Calculated properties

formula  space group  functional  result
BiNiUO₆  P3̄  r²SCAN+U  E above hull 63 meV/atom; ρ 8.37 g/cm^3
Sr2Ca2As2O  I4/mmm  r²SCAN+SOC  intrinsic conductivity normalised by the relaxation time τ at 900 K 0.0013 ×10¹⁸ per Ω m s
MgRuSn  I4mm  r2SCAN meta-GGA  volume-normalized absorption cross section of a small nanosphere in water (400–700 nm) 9.0 μm²/μm³; volume-normalized absorption cross section of a small nanosphere in water (700–1350 nm) 1.8 μm²/μm³
Sc₇Mg  I4mm  r2SCAN meta-GGA  volume 25 Å³ per atom